Simulation summary

tetragonal Sr2Cu4AgAs3 (space group P-4m2, no. 115) was studied in DFT-r2SCAN, where its permittivity at 633 nm (ε1) equals 6.0 and its permittivity at 633 nm (ε2) equals 17.

Within rVV10, triclinic C8H6N2O2Te4 (space group P-1, no. 2) is found to have a volume of 14.6 Å³ per atom.

The (211) facet of cubic La4As3 (space group I-43d, no. 220) (alternate slab termination) was studied in r2SCAN+rVV10, where its surface energy equals 1.12 J/m².

The (001) facet of triclinic CuCo2As2O8 (space group P-1, no. 2) (d_slab = 18.7 Å) was studied in DFT-r2SCAN, where its surface ionization energy equals 6.50 eV.

Within r2SCAN+rVV10, trigonal TlPu2Cl6 (space group P-31m, no. 162) is found to have a sizes of spin moments (with spin-orbit coupling, Pu) of 4.93 μB and a net spin moment (with spin-orbit coupling) of 10.71 μB per formula unit.

Within DFT-HSE06, the O vacancy in macedonite (PTO) (site multiplicity 1, Wyckoff letter b, coordinates 0.5, 0.5, 0.84) (remark: further charges may be stable) is found to have an emission width at 300 K (hole capture at charge +1) of 0.75 eV.

Within PET-OMAD-S+D3(BJ) (machine-learned potential), trigonal La5YO9 (space group P3m1, no. 156) (remark: doubtful: it relaxed to a cell whose proportions differ from the given one's by over 8%) is found to have a lowest optical phonon at the zone centre (negative if imaginary) of 62.58 cm⁻¹.

rhombohedral MoS2(0001) with a tetragonal InGaP2(112) [zincblende (110)] overlayer was studied in r2SCAN+rVV10, where its work of separation equals 0.272 J/m², its shortest distance across equals 3.26 Å and its interface dipole equals -0.0537 eV.

Within r2SCAN+U, CaCo3Si4O12 (space group P1) is found to have a largest spin moment within a sphere of 2.63 μB.

crystalline Ag3W on HfO2, with 4.5 interfacial O atoms per nm² was studied in r2SCAN with HSE06 band edges (remark: a learned potential made the glass; doubtful), where its hole barrier equals 2.71 eV.

Within r2SCAN+U, CdCoSnO4 (space group Imma) is found to have a sizes of spin moments (with spin-orbit coupling, Co) of 2.62 μB.

Within DFT-r2SCAN, rhombohedral Gd6MoO12 (space group R-3, no. 148) is found to have a mean on site force constant (Gd) of 227 N/m, a mean on site force constant (Mo) of 451 N/m and a mean on site force constant (O) of 171 N/m.

Cu6OF11 (space group P1) was studied in DFT-r2SCAN, where its elastic constant (C11) equals 123 GPa, its elastic constant (C12) equals 90.5 GPa, its elastic constant (C13) equals 78.5 GPa, its elastic constant (C22) equals 126 GPa, its elastic constant (C23) equals 75.9 GPa and its elastic constant (C33) equals 135 GPa.

Na2ReO3 (space group C2/m) was studied in DFT-HSE06, where its theoretical least direct gap equals 3.18 eV.

A vanadium-for-Ge substitution in orthorhombic zinc germanium nitride (space group Pna21, no. 33) (site fraction 1/8) was studied in B3PW91, where its theoretical gap between filled and empty levels equals 2.653 eV, its net spin moment of the cell equals 1 μB and its largest spin moment on one atom equals 0.964 μB.

Within DFT-r2SCAN, hexagonal YScGa (space group P-62m, no. 189) is found to have a width of hyperbolic range of 0.00 eV and a mean interband ε2 from 800 to 2500 nm of 25.

Within DFT-r2SCAN, tetragonal Ca2Ag4Zn3In (space group P-4m2, no. 115) is found to have a mean Bader charge (Ca) of 1.43 e, a mean Bader charge (Ag) of -0.66 e, a mean Bader charge (Zn) of -0.10 e and a mean Bader charge (In) of 0.09 e.

K4Tc2OCl10 (space group I4/mmm) was studied in r2SCAN+rVV10, where its energy of formation equals -1.78 eV per atom.

The (107) facet of tetragonal Cu4Ag3 (space group I4/mmm, no. 139) was studied in DFT-r2SCAN, where its work function equals 4.55 eV.

Within r2SCAN+rVV10, 2H-chromium disulfide is found to have a hole mass (in the ab plane) of 5.5 m_e and a hole mass (along c) of 6.0 m_e.

Within PET-OMAD-S (machine-learned potential), tetragonal BaAg2SiSe4 (space group I-42m, no. 121) (biaxial ε_∥ = +1%, (001) plane) is found to have an energy relative to the unstrained cell of 1.182 meV/atom and a mean in-plane stress, positive in tension of 0.756 GPa.

Within r2SCAN with HSE06 band edges, C on Sb's site in Ca3SbBO3 (space group P63/mmc) (in the growth that favours it most) is found to have a formation energy with Fermi level in mid gap of 4.94 eV.

monoclinic CsLaP4O12 (space group P21, no. 4) was studied in DFT-r2SCAN, where its highest polar longitudinal frequency equals 1341 cm-1.

hexagonal Sr2Au6Si3 (space group P-62m, no. 189) was studied in DFT-r2SCAN, where its field gradient Vzz (Sr) equals 1.52 ×10²¹ V/m², its field gradient's asymmetry (Sr) equals 0.00, its quadrupole coupling size (Sr) equals 11.2 MHz and its highest NQR line (Sr) equals 1.87 MHz.